DFT results

Task: estimate the r2SCAN+rVV10 result for Cs₃BiSe₃ (P2₁3).
Answer: maximum acousto-optic figure of merit M2 for longitudinal waves 145.27 10⁻¹⁵ s³/kg, max. Brillouin FOM (n⁷p²/ρv) 764 10⁻⁹ m² s/kg, dn_avg/dP 81.73 10⁻³ per GPa and maximum stress-optic coefficient 30.61 per TPa

Q: What does r2SCAN+rVV10 give for barium zirconium borate (R3̄c)?
A: The maximum acousto-optic figure of merit M2 for longitudinal waves is 2.91 10⁻¹⁵ s³/kg, the max. Brillouin FOM (n⁷p²/ρv) is 114.4 10⁻⁹ m² s/kg, the dn_avg/dP is 4.57 10⁻³ per GPa and the maximum stress-optic coefficient is 8.96 per TPa.